Computed values

PBEsol+D3 gives SrBaO4 in I422 a conventional cell volume of 176.2 Å³ and a number of formula units Z of 2. GGA-PBEsol predicts that Al3Ag4 in Immm has a cell volume (14 atoms) of 224.9 Å³. r²SCAN predicts that Sc2Ag2C in R-3m has a unit-cell volume (hexagonal axes) of 259.6 Å³ and a number of formula units Z of 3. MACE-MPA-0 (machine-learned potential) predicts that HfTi2N2 in Immm has a volume of the unit cell of 124.7 Å³ and a number of atoms in the cell of 10. rigid-ion Morse (force field) gives Ti2ZnMgO6 in R3 a cell volume V (hexagonal axes, 30 atoms) of 313.9 Å³ and a volume per atom of 10.46 Å³. PET-OMat-S (machine-learned potential) gives CdMgS2 in Pmmn a conventional cell volume of 155.5 Å³ and a number of formula units Z of 2. GGA-PBEsol predicts that Zr3Mg in Pm-3m has a unit-cell volume of 85.95 Å³, a number of atoms in the cell of 4 and a volume per atom of 21.49 Å³. r²SCAN gives delafossite-type NbCuN2 a unit cell volume (hexagonal axes, Z = 3) of 148.7 Å³ and a volume per atom of 12.39 Å³. GGA-PBEsol gives FeMn2Ge in F-43m (remark: doubtful) a conventional cell volume (16 atoms) of 179.0 Å³. LDA gives HfMgAsP in P2/m a volume of the conventional unit cell (Z = 2) of 150.5 Å³ and a volume per atom of 18.82 Å³. r2SCAN+rVV10 gives Er2PbSe4 in Pnma a unit-cell volume (28 atoms) of 750.4 Å³. GGA-PBEsol gives VMo3N4 in P-3m1 a unit cell volume of 76.05 Å³ and a number of atoms in the cell of 8. optPBE-vdW gives Al2MoTi5C4 in P-3m1 a cell volume of 153.8 Å³ and a number of formula units Z of 1. GGA-PBEsol gives Mg3Si2GeP6 in P31m a cell volume V of 258.6 Å³ and a number of formula units Z of 1. r²SCAN predicts that SnAu2MgSr in I-4m2 has a unit-cell volume (Z = 2) of 241.5 Å³. r2SCAN+rVV10 gives Rb3ErF6 in Fm-3m a volume of the unit cell (40 atoms) of 844.0 Å³ and a volume per atom of 21.10 Å³. r²SCAN predicts that CaSb2Te4 in R-3m has a unit cell volume (hexagonal axes, Z = 3) of 715.9 Å³ and a volume per atom of 34.09 Å³. r2SCAN+D3 predicts that beta-ZrNBr has a cell volume (hexagonal axes) of 336.4 Å³ and a number of formula units Z of 6. EAM (force field) predicts that AuPdPt10 in C2/m has a unit cell volume (24 atoms) of 363.8 Å³. GGA-PBE predicts that HfSiC2 in P3m1 has a unit cell volume (8 atoms) of 106.7 Å³. EAM (force field) predicts that NiPtCoFe in Pmmm has a conventional cell volume of 46.92 Å³, a number of formula units Z of 1 and a volume per atom of 11.73 Å³. PET-OMat-S (machine-learned potential) gives TlGaSe2 in R-3m a conventional cell volume (hexagonal axes) of 302.6 Å³, a number of atoms in the cell of 12 and a volume per atom of 25.22 Å³. PET-MAD-S 1.6 (machine-learned potential) gives Nb4AgLuO12 in P-1 a unit-cell volume of 311.6 Å³ and a number of atoms in the cell of 18. r²SCAN predicts that BiAgCa2S4 in P21/m has a cell volume V of 365.4 Å³ and a number of atoms in the cell of 16.